Computed values

Crystal & Space group & Functional & Remark & Total spin moment [μB per formula unit] \\
\hline
Zn$_4$Pd$_3$ & P-1 & r²SCAN & - & 0.00 \\
GdCu2O4 & I41/a & HISS & other calculations of this phase find no net moment & 8.00 \\
LaPtSn & F-43m & r²SCAN+rVV10 & - & 0.79 \\
UNa$_2$Se$_3$ & C2/m & r²SCAN+rVV10 & the magnetic order is undecided & 0.00 \\
H4P3O2Cl7 & P1 & r²SCAN+rVV10 & - & 0.00 \\
NiMn$_{11}$O$_{16}$ & P2 & r²SCAN & another spin order may be lower & 3.00 \\
PdPt$_2$Ni & P4/mmm & PBEsol & - & 1.69 \\
half-Heusler SnAuMg & F-43m & PBEsol & - & 0.00 \\
Re$_6$Ba$_2$S$_{11}$ & R-3c & r²SCAN & - & 0.00 \\
Ni$_8$CoFe$_2$Cr & P4/mmm & PBE & another spin order may be lower & 12.05 \\
Cd$_2$BiSbI$_4$ & P2/m & r²SCAN+rVV10 & - & 0.00 \\
CoNi3Pt4 & P1 & HISS & another spin order may be lower & 6.74 \\
SnZrN$_2$ & R3m & r²SCAN & - & 0.00 \\
Ho$_3$GeTe$_2$ & Fddd & r²SCAN+rVV10 & 4f moments left out & 0.00 \\
RuCaSrBaO$_6$ & I-4 & PBEsol+SOC & another spin order may be lower & 1.94 \\
Fe2CoPd & Cmmm & PBE & another spin order may be lower & 7.44 \\
Sc$_4$ZnMnSe$_8$ & F-43m & r²SCAN & another spin order may be lower & 5.00 \\
PrBO3 & Pnma & r²SCAN & 4f moments left out & 0.00 \\
Gd2RuO5 & C2/m & r²SCAN+rVV10 & the magnetic order is undecided & 0.00 \\
La$_3$Si$_2$ & P4/mbm & HSE06 & - & 0.78 \\
SnIn$_4$O$_8$ & C2/m & HSE06 & - & 0.00 \\
Li$_3$Al$_2$H$_{12}$B & C2 & r²SCAN & - & 0.00 \\
Sr2TeF2 & P-3m1 & r²SCAN & - & 0.00 \\
MnRh2S4 & Fd-3m & r²SCAN & - & 0.00 \\
Cr$_4$NaO$_8$ & P1 & r²SCAN & another spin order may be lower & 9.00 \\
CrAu2Pd & P4/mmm & optB88-vdW & other calculations of this phase find no net moment & 4.13 \\
Bi$_3$LaS$_8$ & Cm & vdW-DF-cx & - & 0.00 \\
InHg$_2$Se$_3$I & P2$_1$ & r²SCAN & - & 0.00 \\
CdNaP & Pnma & HSE06 & - & 0.00 \\
Mn3N2 & R-3c & MS-B86bl & other calculations of this phase find no net moment & 8.19 \\
TaTi$_5$C$_3$ & P-3m1 & r²SCAN & the magnetic order is undecided & 0.38 \\
AlGaIr$_2$Ca & P4/nmm & r²SCAN+rVV10 & - & 0.00 \\